Simulation summary

formula & space group & method & absorptive part of the interband relative permittivity at 0.5 eV & absorptive part of the interband relative permittivity at 0.75 eV & absorptive part of the interband relative permittivity at 1 eV & absorptive part of the interband relative permittivity at 1.25 eV & absorptive part of the interband relative permittivity at 1.5 eV & absorptive part of the interband relative permittivity at 2 eV \\
\hline
BaAu3GaAl & Cmcm & r2SCAN & 79 & 39 & 21 & 17 & 22 & 16 \\